{"compound": "ScAl₃C₃", "space_group": "R3m", "method": "r2SCAN+rVV10", "total magnetic moment [μB/formula unit]": 0.00}
{"compound": "Na₂Li₃AuS₃", "space_group": "Aem2", "method": "DFT-r2SCAN", "total magnetic moment [μB/formula unit]": 0.00}
{"compound": "KMnTiS₃", "space_group": "P1̄", "method": "DFT-r2SCAN", "total magnetic moment [μB/formula unit]": 0.00}
{"compound": "Pb4Mn3AlO4(BO3)4", "space_group": "P-1", "method": "r2SCAN+U", "total magnetic moment [μB/formula unit]": 12.00}
{"compound": "Ba₇PtAl₁₆O₃₂", "space_group": "P1", "method": "r2SCAN0", "total magnetic moment [μB/formula unit]": 0.00}
{"compound": "KIBr2Cl2", "space_group": "Fmmm", "method": "r2SCAN+rVV10", "total magnetic moment [μB/formula unit]": 0.00}
{"compound": "TaPtSi", "space_group": "P6̄2m", "method": "DFT-PBE", "total magnetic moment [μB/formula unit]": 0.00}
{"compound": "MgAg2MnO4", "space_group": "P2/m", "method": "DFT (LDA)", "remark": "other calculations of this phase find no net moment", "total magnetic moment [μB/formula unit]": 3.00}
{"compound": "Ti2NiRh5", "space_group": "Pbam", "method": "DFT-r2SCAN", "total magnetic moment [μB/formula unit]": 0.00}
{"compound": "Mo₂CuCo", "space_group": "P3m1", "method": "DFT-r2SCAN", "remark": "another spin order may be lower", "total magnetic moment [μB/formula unit]": 1.41}
{"compound": "MgMn4O8", "space_group": "F-43m", "method": "revPBE", "remark": "another spin order may be lower", "total magnetic moment [μB/formula unit]": 10.05}
{"compound": "ZrMn₂Al₁₀", "space_group": "Cmcm", "method": "DFT-r2SCAN", "total magnetic moment [μB/formula unit]": 0.00}
{"compound": "Cr₃GeC", "space_group": "Cmcm", "method": "DFT-r2SCAN", "total magnetic moment [μB/formula unit]": 0.00}
{"compound": "Cu4Sc5Zr10N20", "space_group": "C2/m", "method": "DFT-r2SCAN", "remark": "the magnetic order is undecided", "total magnetic moment [μB/formula unit]": 0.79}
{"compound": "RbLiY₂O₄", "space_group": "R3̄m", "method": "DFT-r2SCAN", "total magnetic moment [μB/formula unit]": 0.00}
{"compound": "Yb2Co2SiC", "space_group": "Immm", "method": "DFT-r2SCAN", "total magnetic moment [μB/formula unit]": 0.00}
{"compound": "Ca₂Nb₂O₇", "space_group": "Cc", "method": "r2SCANh", "total magnetic moment [μB/formula unit]": 0.00}
{"compound": "Li₂MnO₂", "space_group": "Immm", "method": "DFT-PBE", "total magnetic moment [μB/formula unit]": 0.00}
{"compound": "Mg₂RuO₄", "space_group": "Cmce", "method": "SCAN", "remark": "doubtful: the run may have ended in a false, metastable or unconverged electronic or spin state", "total magnetic moment [μB/formula unit]": 0.11}
{"compound": "double perovskite Ba₂SmSbO₆", "method": "DFT-r2SCAN", "remark": "4f moments left out", "total magnetic moment [μB/formula unit]": 0.00}
{"compound": "Pb₉As₄S₁₅", "space_group": "R3m", "method": "r2SCAN+rVV10", "total magnetic moment [μB/formula unit]": 0.00}
{"compound": "MnPt6Zn5", "space_group": "Cmmm", "method": "DFT-r2SCAN", "remark": "not the ground state", "total magnetic moment [μB/formula unit]": 4.41}
{"compound": "TiRh6SiB3", "space_group": "P-6m2", "method": "DFT-r2SCAN", "total magnetic moment [μB/formula unit]": 0.00}
{"compound": "TaCo₄Cu", "space_group": "F4̄3m", "method": "DFT-r2SCAN", "total magnetic moment [μB/formula unit]": 5.49}
{"compound": "Rh₂₁NiPt₂", "space_group": "Immm", "method": "DFT-r2SCAN", "remark": "another spin order may be lower", "total magnetic moment [μB/formula unit]": 3.75}
{"compound": "C14 TiCr2", "space_group": "P63/mmc", "method": "MS2", "total magnetic moment [μB/formula unit]": 0.00}
{"compound": "C15b HfNi₅", "method": "DFT-r2SCAN", "total magnetic moment [μB/formula unit]": 1.49}
{"compound": "YTh₃", "space_group": "R3̄m", "method": "DFT-PBEsol", "total magnetic moment [μB/formula unit]": 0.00}
{"compound": "Sr₂RuAlSe₆", "space_group": "Fm3̄m", "method": "HSE12s", "remark": "another spin order may be lower", "total magnetic moment [μB/formula unit]": 2.34}
{"compound": "LuVIr₂Sb₂", "space_group": "I4̄2d", "method": "DFT-HSE06", "total magnetic moment [μB/formula unit]": 0.00}
{"compound": "Fe₆CoNi", "space_group": "Amm2", "method": "DFT-PBE", "remark": "another spin order may be lower", "total magnetic moment [μB/formula unit]": 17.35}
{"compound": "half-Heusler LiAuSb", "method": "DFT-r2SCAN", "total magnetic moment [μB/formula unit]": 0.00}